Simulation summary

At the DFT (r2SCAN) level, ZrO2 (zirconia) (Pnma, orthorhombic) shows a volume of the unit cell of 143.3 Å³ and a number of formula units Z of 4.

According to r2SCAN+D3(BJ), In5AlN5As (P-6m2, hexagonal) has a volume of the conventional unit cell of 199.8 Å³ and a number of formula units Z of 1.

At the optB88-vdW level, CuNa2As (Cmcm, orthorhombic) shows a unit cell volume (Z = 4) of 339.2 Å³.

According to SevenNet-l3i5 (machine-learned potential), SC16 gallium arsenide (Pa-3, cubic) has a unit cell volume (16 atoms) of 350.8 Å³.

At the DFT (r2SCAN) level, Y4BiSb3 (R-3m) shows a volume of the conventional unit cell (hexagonal axes) of 728.4 Å³, a number of atoms in the cell of 24 and a volume per atom of 30.35 Å³.

According to DFT (r2SCAN), YCu6Sb (P4/mmm) has a unit-cell volume (Z = 1) of 122.0 Å³.

At the DFT (r2SCAN) level, BaP6N12H4 (Fmm2, orthorhombic) shows a unit cell volume of 1031 Å³ and a number of atoms in the cell of 92.

According to r2SCAN+U, Ni2Sr3O5 (Immm, orthorhombic) has a volume of the unit cell (Z = 2) of 271.2 Å³.

At the OFR2 level, W6PdIr (Pm-3) shows a volume of the conventional unit cell (8 atoms) of 123.6 Å³.

At the DFT (r2SCAN) level, tetragonal potassium borohydride shows a unit cell volume (12 atoms) of 144.1 Å³ and a volume per atom of 12.01 Å³.

According to PBE+D3(BJ), Zn2PCl (P3m1, trigonal) has a cell volume V (4 atoms) of 88.00 Å³.

At the DFT (PBEsol) level, NbHfCN (P3m1, trigonal) shows a cell volume V (4 atoms) of 44.92 Å³.

According to DFT (r2SCAN), Gd2AuON (I-4m2) has a cell volume V (Z = 2) of 198.0 Å³.

According to DFT (PBEsol), VNbCSn (P-3m1) has a unit cell volume (Z = 2) of 115.2 Å³.

At the PBE0 level, TbPO4 (terbium phosphate) (I41/amd, tetragonal) shows a conventional cell volume (Z = 4) of 290.6 Å³.

According to r2SCAN+rVV10, SiSeS (P21/c, monoclinic) has a conventional cell volume (12 atoms) of 300.1 Å³.